Sc3InN4 (C2/m) was studied in r2SCAN meta-GGA, where its theoretical Eg^dir equals 1.789 eV. Within r2SCAN meta-GGA, Mn7Ti6H2 (C2/m, monoclinic) is found to have a crystal density of 5.68 g/cm³, a cohesive energy per atom of 3.87 eV/atom and a density of states at the Fermi level of 0.64 per eV per atom. Within Tersoff (force field), beta-BeO (+1.5% shear deformation between [100] and [001]) is found to have a strain energy per atom of 0.925 meV per atom and a τ of 2.490 GPa. VAlO4 (P-1, triclinic) was studied in r2SCAN meta-GGA, where its crystal density equals 3.33 g/cm³, its energy relative to competing phases equals -36 meV per atom and its cohesive energy per atom equals 6.13 eV/atom. HfSi2GeO8 (Cm, monoclinic) was studied in SevenNet-0 (machine-learned potential), where its softest optical mode frequency at q = 0 (negative if unstable) equals -45.33 1/cm. MgLu2Se4 (Fd-3m, cubic) was studied in HSE06 hybrid DFT, where its theoretical minimum direct energy gap equals 2.27 eV. Within r2SCAN+U, MoAlScO6 (Pbcn, orthorhombic) is found to have a bulk elastic modulus of 204 GPa. MnF4 (Pna21, orthorhombic) was studied in r2SCAN+U, where its theoretical minimum direct energy gap equals 2.49 eV.